Task: estimate the CHGNet 0.3.0 (machine-learned potential) result for Ba3Fe2O8 (space group R-3m).
Answer: volume of the conventional unit cell (hexagonal axes) 647.1 Å³ and number of atoms in the cell 39

Task: estimate the DFT (LDA) result for Fe (space group I4/mmm) (remark: doubtful).
Answer: volume of the conventional unit cell (2 atoms) 19.25 Å³

Q: What does r2SCAN+rVV10 give for Gd2Te3 (space group Pnma)?
A: The volume of the conventional unit cell is 615.0 Å³ and the number of formula units Z is 4.

Task: estimate the r2SCAN+D4 result for CuSiO3 (copper metasilicate) (space group Pmn21).
Answer: volume of the conventional unit cell (Z = 2) 118.3 Å³ and volume per atom 11.83 Å³

Q: What does r2SCAN+rVV10 give for C12H30I4N2 (space group C2/m)?
A: The volume of the conventional unit cell is 1068 Å³ and the number of formula units Z is 2.

Task: estimate the rev-vdW-DF2 result for SrPb2Si2 (space group P-3m1).
Answer: volume of the conventional unit cell (5 atoms) 143.9 Å³

Q: What does HISS give for IrFeZn6 (space group Pmm2) (remark: not the ground state)?
A: The volume of the conventional unit cell (Z = 1) is 111.5 Å³ and the volume per atom is 13.93 Å³.

Q: What does DFT-PBEsol give for ZnAl2SiN4 (space group I-42m)?
A: The volume of the conventional unit cell (Z = 2) is 165.4 Å³.

Q: What does DFT-r2SCAN give for Pd3BiTe (space group P2/m)?
A: The volume of the conventional unit cell (10 atoms) is 218.2 Å³.

Task: estimate the DFT-HSE06 result for In4NP2As (space group R3m).
Answer: volume of the conventional unit cell (hexagonal axes, Z = 3) 567.2 Å³

Task: estimate the r2SCANh result for Cu12Hg5Sn6BPSe18S5 (space group P1).
Answer: volume of the conventional unit cell (Z = 1) 1105 Å³ and volume per atom 23.03 Å³

Q: What does r2SCAN+rVV10 give for BaYAgSe3 (space group Cmcm)?
A: The volume of the conventional unit cell is 640.3 Å³ and the number of atoms in the cell is 24.